Calculated properties

Calculations on Cr2MnCuO6 [P1] with r2SCAN+U yield an avg. Bader charge (Cu) of 1.24 e, an avg. Bader charge (Mn) of 1.97 e, an avg. Bader charge (Cr) of 1.90 e and an avg. Bader charge (O) of -1.17 e.

Calculations on Mg2CuIn2 [Ibam] with r2SCAN yield an avg. Bader charge (Mg) of 1.26 e, an avg. Bader charge (Cu) of -1.15 e and an avg. Bader charge (In) of -0.68 e.

Calculations on PdFeCa2O6 [P2_1/c] with r2SCAN+U yield an avg. Bader charge (Ca) of 1.61 e, an avg. Bader charge (Fe) of 1.94 e, an avg. Bader charge (Pd) of 1.50 e and an avg. Bader charge (O) of -1.11 e.

With r2SCAN, we obtain for Cu14PdMn [Amm2] an avg. Bader charge (Mn) of 0.74 e, an avg. Bader charge (Pd) of -0.55 e and an avg. Bader charge (Cu) of -0.01 e.

With r2SCAN, we obtain for TiZrBa2S6 [R-3m] an avg. Bader charge (Ba) of 1.58 e, an avg. Bader charge (Zr) of 2.16 e, an avg. Bader charge (Ti) of 1.89 e and an avg. Bader charge (S) of -1.20 e.

Calculations on ordered Hf0.5Ti2.5In [I4/mmm] with r2SCAN yield an avg. Bader charge (Hf) of -0.45 e, an avg. Bader charge (Ti) of 0.53 e and an avg. Bader charge (In) of -1.10 e.

With r2SCAN, we obtain for Eu2Zn(BO3)2 [C2/m] an avg. Bader charge (Eu) of 1.61 e, an avg. Bader charge (Zn) of 1.41 e, an avg. Bader charge (B) of 2.39 e and an avg. Bader charge (O) of -1.57 e.

Calculations on Ba2Pt4CuSb3 [P-4m2] with r2SCAN yield an avg. Bader charge (Ba) of 1.31 e, an avg. Bader charge (Pt) of -0.96 e, an avg. Bader charge (Cu) of 0.17 e and an avg. Bader charge (Sb) of 0.34 e.

Calculations on Pt6CoMn [P4/mmm] with r2SCAN yield an avg. Bader charge (Mn) of 1.13 e, an avg. Bader charge (Co) of 0.79 e and an avg. Bader charge (Pt) of -0.32 e.

Calculations on MgBa2SbAs [Cmc2_1] with r2SCAN+rVV10 yield an avg. Bader charge (Ba) of 1.29 e, an avg. Bader charge (Mg) of 1.51 e, an avg. Bader charge (Sb) of -2.06 e and an avg. Bader charge (As) of -2.02 e.

Calculations on CuAgBr3 [C2/c] with r2SCAN+U+rVV10 yield an avg. Bader charge (Ag) of 0.61 e, an avg. Bader charge (Cu) of 0.62 e and an avg. Bader charge (Br) of -0.41 e.

With r2SCAN, we obtain for NaHSO4·H2O [Cc] an avg. Bader charge (Na) of 0.91 e, an avg. Bader charge (H) of 0.64 e, an avg. Bader charge (S) of 4.05 e and an avg. Bader charge (O) of -1.37 e.